According to DFT-r2SCAN, yttrium platinum oxide (Y5Pt2O12) [C2/m] has a theoretical band gap Eg of 0.00 eV.

At the DFT-HSE06 level, TlPbPSe4 [Pna21] shows a theoretical band gap Eg of 1.82 eV.

According to TPSSh, the Ti-Ir-Bi compound TiIrBi [F-43m] (on the lattice of TiCoBi) has a theoretical band gap Eg of 1.60 eV.

According to DFT-HSE06, the Ni-Pd-Pt compound Ni2Pd2Pt5 [C2/m] has a theoretical band gap Eg of 0.00 eV.

At the DFT-HSE06 level, Bi2MgSe4 [Fd-3m] shows a theoretical band gap Eg of 1.77 eV.

At the DFT-r2SCAN level, Cu5ScO4 [P21/c] shows a theoretical band gap Eg of 0.70 eV.

At the r2SCAN+U+rVV10 level, K3Mn2I8 [R-3m] shows a theoretical band gap Eg of 0.00 eV.

According to DFT-HSE06, B5C36N5 [P3m1] has a theoretical band gap Eg of 0.00 eV.

According to DFT-HSE06, barium lanthanum manganese selenide (BaLaMn2Se5) [P4/mmm] has a theoretical band gap Eg of 0.00 eV.

At the HSE06+D3(BJ) level, iron tantalum telluride (FeTaTe3) [P21/m] shows a theoretical band gap Eg of 0.00 eV.

According to DFT-HSE06, gadolinium hafnium sulfide (Gd2HfS5) [Pnma] has a theoretical band gap Eg of 1.96 eV.

At the HISS level, Ba2Ag2AsP [P-6m2] shows a theoretical band gap Eg of 0.93 eV.